DFT results

Task: estimate the r2SCAN result for RbK2TbCl6 (R3).
Answer: largest coupling of a longitudinal thickness vibration 14.5 %, largest longitudinal piezoelectric stress coefficient 0.42 C/m² and largest transverse coefficient e31,f of a clamped film 0.40 C/m²

Q: What does r2SCAN+rVV10 give for Na6ZnS4 (P63mc)?
A: The largest coupling of a longitudinal thickness vibration is 5.3 %, the largest longitudinal piezoelectric strain coefficient is 12.5 pC/N, the largest longitudinal piezoelectric stress coefficient is 0.45 C/m², the largest transverse coefficient e31,f of a clamped film is 0.36 C/m², the largest longitudinal piezoelectric voltage coefficient is 161.4 mV m/N and the largest harvesting figure e31,f²/ε is 1.7 GPa.

Q: What does r2SCAN give for BaNbSbO6 (Pc)?
A: The largest coupling of a longitudinal thickness vibration is 23.8 %, the largest longitudinal piezoelectric strain coefficient is 23.8 pC/N, the largest longitudinal piezoelectric stress coefficient is 4.97 C/m², the largest transverse coefficient e31,f of a clamped film is 2.16 C/m², the largest longitudinal piezoelectric voltage coefficient is 79.2 mV m/N and the largest harvesting figure e31,f²/ε is 21.9 GPa.

Task: estimate the r2SCAN+rVV10 result for Ba3Br5F (Amm2).
Answer: largest coupling of a longitudinal thickness vibration 8.2 %, largest longitudinal piezoelectric strain coefficient 21.9 pC/N, largest longitudinal piezoelectric stress coefficient 0.68 C/m², largest longitudinal piezoelectric voltage coefficient 185.8 mV m/N, hydrostatic piezoelectric coefficient 7.0 pC/N and largest piezoelectric shear coefficient 47.2 pC/N

Task: estimate the r2SCAN+rVV10 result for BaMgHF3 (Cmc21).
Answer: largest coupling of a longitudinal thickness vibration 6.7 %, largest longitudinal piezoelectric strain coefficient 10.2 pC/N, largest longitudinal piezoelectric stress coefficient 0.77 C/m², largest transverse coefficient e31,f of a clamped film 0.46 C/m², largest longitudinal piezoelectric voltage coefficient 105.6 mV m/N and largest harvesting figure e31,f²/ε 2.3 GPa

Q: What does r2SCAN+rVV10 give for Cs2NaSbS4 (I-42m)?
A: The largest coupling of a longitudinal thickness vibration is 8.4 %, the largest longitudinal piezoelectric stress coefficient is 0.36 C/m², the largest transverse coefficient e31,f of a clamped film is 0.60 C/m², the largest harvesting figure e31,f²/ε is 5.1 GPa and the hydrostatic piezoelectric coefficient is 0.0 pC/N.

Q: What does r2SCAN give for Ba3Ga3Si2AsO14 (P321)?
A: The largest coupling of a longitudinal thickness vibration is 1.4 %, the largest longitudinal piezoelectric strain coefficient is 5.3 pC/N, the largest longitudinal piezoelectric stress coefficient is 0.47 C/m², the largest transverse coefficient e31,f of a clamped film is 0.69 C/m², the largest longitudinal piezoelectric voltage coefficient is 56.6 mV m/N and the largest harvesting figure e31,f²/ε is 5.4 GPa.

Q: What does r2SCAN give for LiMgSCl (Pmc21)?
A: The largest coupling of a longitudinal thickness vibration is 7.8 %, the largest longitudinal piezoelectric strain coefficient is 15.0 pC/N, the largest longitudinal piezoelectric stress coefficient is 0.50 C/m², the largest transverse coefficient e31,f of a clamped film is 0.46 C/m², the largest longitudinal piezoelectric voltage coefficient is 242.0 mV m/N and the largest harvesting figure e31,f²/ε is 3.7 GPa.

Q: What does r2SCAN give for NaBaCoH6 (F-43m)?
A: The largest coupling of a longitudinal thickness vibration is 7.0 %, the largest longitudinal piezoelectric strain coefficient is 21.7 pC/N, the largest longitudinal piezoelectric stress coefficient is 0.58 C/m², the largest longitudinal piezoelectric voltage coefficient is 214.0 mV m/N, the hydrostatic piezoelectric coefficient is 0.0 pC/N and the largest piezoelectric shear coefficient is 37.5 pC/N.

Q: What does r2SCAN give for InHS2 (Pmn21)?
A: The largest coupling of a longitudinal thickness vibration is 8.4 %, the largest longitudinal piezoelectric strain coefficient is 17.0 pC/N, the largest longitudinal piezoelectric stress coefficient is 1.06 C/m², the largest longitudinal piezoelectric voltage coefficient is 95.4 mV m/N, the hydrostatic piezoelectric coefficient is 12.9 pC/N and the largest piezoelectric shear coefficient is 21.7 pC/N.